* MnCo3Ga4 [P4/mmm]: PBEsol+DMFT at 600 K with a fixed double counting smaller of the magnetic-ion shares of the valence and conduction band edge states in DMFT, taken as 0 when no gap exists or a wide band sets it 0.00 %, mean persistent Mn moment (DMFT) 2.58 μB
* FeSi [C2/m], double counting: fixed, bands: pbesol, kelvin: 600: PBEsol+DMFT at 600 K with a fixed double counting smaller of the magnetic-ion shares of the valence and conduction band edge states in DMFT, taken as 0 when no gap exists or a wide band sets it 0.00 %
* NiV4S8 [No. 12], double counting: following, kelvin: 600: r²SCAN+DMFT at 600 K smaller of the magnetic-ion shares of the valence and conduction band edge states in DMFT, taken as 0 when no gap exists or a wide band sets it 0.00 %
* Sc2Mn3Co [No. 194], double counting: fixed, bands: pbesol, kelvin: 600: PBEsol+DMFT at 600 K with a fixed double counting smaller of the magnetic-ion shares of the valence and conduction band edge states in DMFT, taken as 0 when no gap exists or a wide band sets it 0.00 %